Simulation summary

BiMoS [C2/m, no. 12] | r2SCAN+rVV10 | shear modulus of elasticity 37.9 GPa | modulus of elasticity in tension 94.3 GPa | Poisson's coefficient ν 0.24 | density 8.51 g/cc | incompressibility K 55.3 GPa | universal anisotropy index A^U 1.6
Pt₂Au [Fd3̄m, no. 227] | r²SCAN | volume per atom 17.0 Å^3/atom
Co4Ti3Al [Im-3m] | WC | net magnetic moment μ 0.31 μ_B/atom
Ca₂NiPd₄Ge₃ [P4̄m2, no. 115] | r²SCAN | electric field gradient (EFG) Vzz at calcium nuclei 0.77 ×10²¹ V/m² | EFG asymmetry parameter η at the Ca site 0.58 | abs(CQ) for Ca 0.757 MHz | maximum calcium nuclear quadrupole resonance (NQR) frequency 0.157 MHz | electric field gradient (EFG) Vzz at nickel nuclei -1.47 ×10²¹ V/m² | EFG asymmetry parameter η at the Ni site 0.00
zinc-blende GaAs [F-43m], S on As's site next to Si on Ga's site | r²SCAN | pairing energy for S_As⁺ + Si_Ga⁺ -> (S_As–Si_Ga)²⁺ (positive = bound) -0.59 eV
Ca₂ScPt₃Ge₄ [P4̄m2, no. 115] | r²SCAN | Sc 3d electron count per atom (filled states) 1.9 | normalized first moment of the occupied Sc 3d projected density of states about EF -1.87 eV | Pt 5d electron count per atom (filled states) 9.0 | normalized first moment of the occupied Pt 5d projected density of states about EF -3.75 eV | Ge 4s electron count per atom (filled states) 1.5 | normalized first moment of the occupied Ge 4s projected density of states about EF -8.75 eV
γ-Cu3Sn [Fm-3m] | r²SCAN | spin polarization P of the electric current (P < 0 for minority spin) 0.00 % | lowest plasma frequency ωp along any direction 7.90 eV | highest Drude plasma frequency along any direction 7.90 eV | ρλ 10.1 10⁻¹⁶ Ω m² | resistivity times electron mean free path along the axis where the product is smallest 10.1 10⁻¹⁶ Ω m² | ρλ figure of merit along the least favorable axis 10.1 10⁻¹⁶ Ω m²
Sr6(BP4O16)(PO4) [I-4c2] | r²SCAN | ratio of bulk modulus to shear modulus 2.06 | longitudinal sound velocity vL 5.76 km/s | transverse sound velocity 3.13 km/s | average acoustic velocity 3.49 km/s | TD 429 K | κ_min 1.1 W m⁻¹ K⁻¹
TiFeCuAl [F-43m] | LDA (remark: doubtful: it includes the strain energy of another functional's geometry) | formation enthalpy -0.34 eV/atom
CsCl-type MnPd, shear strain of +3.6% between the [110] and [001] directions | MACE-MPA-0 (machine-learned potential) (remark: not the ground state) | strain energy per atom 5.488 meV/atom | τ_shear 3.217 GPa
Cs3CuF6 [P-1], neutral F vacancy (site 3 of 3), 30-atom cell | PBEsol | theoretical widest DOS gap near the Fermi level EF 3.025 eV | theoretical gap between the highest occupied and lowest unoccupied levels 0.030 eV
SrGeSeO₆ [P312, no. 149], 600 K | r²SCAN | κ_lat 5.3 W m⁻¹ K⁻¹ | lattice thermal conductivity without isotope scattering 5.4 W m⁻¹ K⁻¹ | lattice thermal conductivity at a crystallite size of 100 nm 4.3 W m⁻¹ K⁻¹ | lattice thermal diffusivity 1.8 mm²/s | ρc_v 2.98 MJ/(m³ K) | anharmonic linewidth/frequency (heat-capacity-weighted, %) 2.5
NiZrGeAs [P4/nmm], Co substituting for Ni, 1 in 8 | PBEsol+DMFT | largest screened d-shell local moment in the paramagnetic phase 0.930 μB | instantaneous d-shell moment (maximum over sites) 1.565 μB
ZnRhF5 [C2/c], Zn vacancy, in the growth that favours it most | r2SCAN with HSE06 band edges (remark: further charges may be stable) | formation energy in the -1 charge state with the Fermi level at the valence band maximum 1.85 eV | formation energy in the -2 charge state with the Fermi level at the valence band maximum 3.81 eV
ordered LaIr₂As₁.₅P₀.₅ [P4̄m2, no. 115], Ir-193 Moessbauer spectrometry | r²SCAN | mean isomer shift δ with respect to metallic iridium -0.47 mm/s
Pt₅Sn [R32, no. 155] | r²SCAN | avg. Bader vol. (Pt) 16.5 Å^3 | avg. Bader vol. (Sn) 13.4 Å^3